Calculated properties

zirconium digermanide(010) slab [Cmcm], top layer Ge, then Zr by r2SCAN -> tensile surface stress averaged over directions 1.0 N/m
Dy-Ni-Ga compound DyNiGa2 [Cmcm], (001) face, top layer Ga, then DyNi by r2SCAN -> tensile surface stress averaged over directions 1.6 N/m
Mg-Ag compound Mg3Ag4 [I4/mmm], (101) face, top layer a half-occupied layer of Mg, then Mg and Ag by r2SCAN -> tensile surface stress averaged over directions 1.4 N/m
NiAl3 [Pnma], (100) surface, ending in Al over Ni by r2SCAN -> tensile surface stress averaged over directions 0.8 N/m
SrVF6 [P-1], (10-1) surface, ending in F over F and F by r2SCAN+U -> tensile surface stress averaged over directions 0.8 N/m
Ag2InSnS4 [Pmn21], (010) surface, ending in 2 S over 2 Ag by r2SCAN+rVV10 -> tensile surface stress averaged over directions 0.2 N/m
strontium titanium oxide SrTi4O8 [P-1], (011) face, top layer a half-occupied layer of O, then a half-occupied layer of O and Ti by r2SCAN+U -> tensile surface stress averaged over directions 1.2 N/m
mercury cadmium telluride Hg3CdTe4 [P-43m], (210) face, top layer a half-occupied layer of Hg, then 2 Te by r2SCAN+rVV10 -> tensile surface stress averaged over directions 0.2 N/m
lanthanum aluminum chromium sulfide La3AlCrS7 [P2_1], (001) face, top layer S, then S and La by r2SCAN -> tensile surface stress averaged over directions 1.3 N/m
Ba4Sn2O [P21/m], (001) surface, ending in Ba over Ba and SnO by r2SCAN -> tensile surface stress averaged over directions 0.4 N/m
L10 PdMn(100) slab [P4/mmm], top layer a half-occupied layer of Mn, then Pd by r2SCAN -> tensile surface stress averaged over directions 1.6 N/m
Co-Fe-Al compound Co2FeAl [P4/mmm], (100) face, top layer a half-occupied layer of Co, then FeAl by r2SCAN -> tensile surface stress averaged over directions 1.2 N/m
CaMoO3 [P21/c], (010) surface, ending in 2 O over O by r2SCAN+U -> tensile surface stress averaged over directions 1.9 N/m